Computed values

Compound & Symmetry & Functional & Remark & Result \\
\hline
monoclinic Ba$_2$CuP$_2$ & C2/m, #12 & r2SCAN+rVV10 & - & volume of the unit cell 512.8 Å³; number of formula units Z 4 \\
triclinic HfO$_{48}$Sr$_{23}$Te$_7$Th & P-1, #2 & r2SCANh & - & cell volume V (80 atoms) 1190 Å³; volume per atom 14.87 Å³ \\
triclinic Br$_3$InZn & P1, #1 & r2SCAN+rVV10 & - & conventional cell volume 309.9 Å³; number of atoms in the cell 10 \\
monoclinic BaCu$_4$Sb$_4$Sr$_3$ & C2/m, #12 & HSE & - & cell volume V 651.3 Å³; number of formula units Z 2; volume per atom 27.14 Å³ \\
cubic GaS$_8$V$_4$ & F-43m, #216 & vdW-DF2 & - & unit cell volume 1002 Å³; number of formula units Z 4 \\
BaIr3B2 & P6/mmm & HSE & - & unit cell volume 84.35 Å³; number of atoms in the cell 6 \\
monoclinic PtSSe & Cm, #8 & rVV10 & - & unit-cell volume 491.5 Å³; number of formula units Z 8 \\
anatase O$_2$Ti & I4$_1$/amd, #141 & PBEsol+U & - & unit cell volume 137.7 Å³; number of formula units Z 4 \\
orthorhombic CoCu$_3$ & Cmmm, #65 & PET-OMat-S (machine-learned potential) & - & unit cell volume (Z = 2) 92.39 Å³; volume per atom 11.55 Å³ \\
V3Fe & Pm-3n & PET-OMat-S (machine-learned potential) & - & unit cell volume 100.2 Å³; number of formula units Z 2 \\
triclinic B$_2$Ga$_2$InN$_5$ & P1, #1 & GGA-PBEsol & doubtful: it relaxed to a cell whose proportions differ from the given one's by over 8% & unit cell volume (Z = 2) 188.7 Å³; volume per atom 9.436 Å³ \\
trigonal Hg$_3$Mg$_3$Se$_5$Te & P3m1, #156 & HSE & - & unit-cell volume (12 atoms) 346.3 Å³ \\
monoclinic AlBO$_3$ & Cc, #9 & r²SCAN & - & unit cell volume (20 atoms) 228.2 Å³ \\
B2 BrRb & - & GGA-PBE & - & unit cell volume (Z = 1) 73.98 Å³ \\
Ni2Ge & Pnma & WC & - & unit cell volume 139.6 Å³; number of formula units Z 4 \\
CuAl2 & Cmmm & HSE12s & - & unit cell volume 177.6 Å³; number of atoms in the cell 12 \\